First-principles data

[r2SCAN meta-GGA] lithium metatitanate in C2/m, no. 12: bulk modulus = 120 GPa
[r2SCAN meta-GGA] Hf4SnPN2 in P-6m2, no. 187: electrons per atom (filled shells, Hf 5d) = 2.8, band centre from the Fermi level (filled shells, Hf 5d) = -3.68 eV, electrons per atom (filled shells, Sn 5s) = 1.4, band centre from the Fermi level (filled shells, Sn 5s) = -8.23 eV, electrons per atom (filled shells, Sn 5p) = 2.8, band centre from the Fermi level (filled shells, Sn 5p) = -3.75 eV
[optB88-vdW] LaCoPoO6 in P312, no. 149: volume = 14.1 Å³ per atom
[r²SCAN + spin-orbit coupling] Ba4Sn2O in P2_1/m, no. 11 (remark: The undoped crystal's own electrons and holes change the coefficient by 10 μV/K or more up to 10²⁰ per cm³ at 300 K, up to 10²⁰ at 600 K and up to 10²⁰ at 900 K, and the second set's often at heavier doping and lower temperature too. Those values, of which some even have their sign reversed, hang on the overlap, and on giving electrons and holes the same relaxation time. r2SCAN can close a real gap. HSE06 gives these bands no gap): undoped Seebeck coefficient (best conducting, 300 K) = -26 μV/K, undoped Seebeck coefficient (best conducting, 600 K) = -38 μV/K, undoped Seebeck coefficient (best conducting, 900 K) = -37 μV/K, undoped Seebeck coefficient (second, 300 K) = 6 μV/K, undoped Seebeck coefficient (second, 600 K) = 44 μV/K, undoped Seebeck coefficient (second, 900 K) = 46 μV/K
[r2SCAN meta-GGA] europium digermanide (110) surface in Cmmm, no. 65, half a layer of Eu termination above Ge: outer atoms move out from slab middle (Eu) = -0.57 Å
[r2SCAN meta-GGA] La5PdAg4 in P4/mmm, no. 123: unscreened plasma energy of free electrons = 4.54 eV, least unscreened plasma energy over polarisations = 4.28 eV, lowest plasmon = 10.67 eV, plasmonic quality −ε1/ε2 at 633 nm = 0.09, sunlight absorbed by an opaque piece = 42 %, daylight through a 10 nm film = 32 %
[rev-vdW-DF2] GeSb2SeTe3 in Pm: volume = 29.9 Å³ per atom
[r²SCAN+rVV10] HfTeSe4 in P2/m: bulk modulus = 32 GPa
[PBE0] wurtzite AlN in P63mc, Ca on Al's site next to Ga on Al's site: binding energy (positive if they attract) (Ca_Al(+1) + Ga_Al(0) → Ca_Al–Ga_Al(+1)) = 0.02 eV, binding energy (positive if they attract) (Ca_Al(0) + Ga_Al(0) → Ca_Al–Ga_Al(0)) = 0.01 eV, binding energy (positive if they attract) (Ca_Al(-1) + Ga_Al(0) → Ca_Al–Ga_Al(-1)) = -0.04 eV
[HSE06 hybrid DFT] Cu2CdSnTe4 in I-42m, no. 121, point defect Al_Sn: transition level above valence band (0/-1) = 0.04 eV, transition level below conduction band (0/-1) = 0.67 eV
[r2SCAN meta-GGA] NbNiRu in Amm2: resistivity times mean free path along worst axis = 25.0 ×10⁻¹⁶ Ω m², spin polarisation of current = 10 %
[r²SCAN+rVV10] BaSrGeSe4 in P21/m: elastic constant (C11) = 60.0 GPa, elastic constant (C12) = 18.1 GPa, elastic constant (C13) = 24.1 GPa, elastic constant (C22) = 63.9 GPa, elastic constant (C23) = 15.7 GPa, elastic constant (C33) = 68.9 GPa
[r2SCAN meta-GGA] NaLi2AsO4 in Pmn2_1, no. 31: mean Bader charge (Na) = 0.88 e, mean Bader charge (Li) = 0.90 e, mean Bader charge (As) = 2.80 e, mean Bader charge (O) = -1.37 e
[r2SCAN meta-GGA] La2NiRhSi4 in Amm2, no. 38: formation energy = -0.86 eV per atom
[r2SCAN meta-GGA] NaBa3N in P63/mmc (remark: the magnetic order is undecided): largest atomic moment = 0.05 μB, magnetisation = 0.02 T, size of the spin polarisation at Fermi level = 15 %
[r²SCAN+rVV10] Cs2KGaAs2 in Ibam, no. 72: formation energy = -0.64 eV per atom